Calculated properties

* Cu2CdSiSeS3 (space group No. 8), conduction-band electrons: r²SCAN+SOC Seebeck coefficient S at room temperature and doping concentration 1e+18 cm⁻³ -286 uV/K, Seebeck coefficient S at room temperature and doping concentration 1e+19 cm⁻³ -117 uV/K, Seebeck coefficient S at room temperature and doping concentration 1e+20 cm⁻³ -32 uV/K
* BaNbO2(AsO4) (space group No. 14): r2SCAN modulus of the niobium nuclear quadrupole coupling e²Qq/h 109 MHz, highest ν_NQR(Nb) 17.9 MHz, As-site V_zz -7.58 ×10²¹ V/m², asymmetry parameter of the electric field gradient at As 0.51, modulus of the arsenic nuclear quadrupole coupling e²Qq/h 57.0 MHz, highest ν_NQR(As) 29.7 MHz